{"formula": "FeAu₇", "sg": "Fm-3m, No. 225", "xc": "DFT (r2SCAN)", "remark": "not the ground state", "lowest Γ-point phonon frequency excluding acoustic modes (imaginary reported as negative) [cm⁻¹]": 34.70}
{"formula": "Ti2Se", "sg": "P63/mmc", "case": "on the lattice of Ti2S", "xc": "DFT (r2SCAN)", "lowest Γ-point phonon frequency excluding acoustic modes (imaginary reported as negative) [cm⁻¹]": 107.7}
{"formula": "Nb₃SbO₈F₄", "sg": "Pmm2, No. 25", "xc": "PET-MAD-S 1.6 (machine-learned potential)", "lowest Γ-point phonon frequency excluding acoustic modes (imaginary reported as negative) [cm⁻¹]": -66.35}
{"formula": "WMnNiAl", "sg": "F-43m, No. 216", "case": "+3% [001]/[110] shear strain", "xc": "DFT-PBEsol", "lowest Γ-point phonon frequency excluding acoustic modes (imaginary reported as negative) [cm⁻¹]": 175.5}
{"formula": "Si₅C₃", "sg": "R3m, No. 160", "case": "+2% [0001] uniaxial strain, lateral dimensions fixed", "xc": "non-SCC DFTB (tight binding)", "remark": "doubtful: it relaxed to a cell whose proportions differ from the given one's by over 8%", "lowest Γ-point phonon frequency excluding acoustic modes (imaginary reported as negative) [cm⁻¹]": 123.2}
{"formula": "h-BN", "xc": "rev-vdW-DF2", "lowest Γ-point phonon frequency excluding acoustic modes (imaginary reported as negative) [cm⁻¹]": 47.17, "c-axis phonon thermal conductivity κph at T = 300 K [W/(m K)]": 5.953, "observed": "thermal conductivity = 2.9 W/(m K) (hexagonal (α-BN), along c)"}
{"formula": "D022 TaPd₃", "case": "biaxial ε∥ = +3%, (001) plane", "xc": "DFT-PBEsol", "lowest Γ-point phonon frequency excluding acoustic modes (imaginary reported as negative) [cm⁻¹]": 114.1}
{"formula": "Fe₂Ga₃", "sg": "P-3m1, No. 164", "xc": "hybrid DFT (HSE06)", "lowest Γ-point phonon frequency excluding acoustic modes (imaginary reported as negative) [cm⁻¹]": 69.93}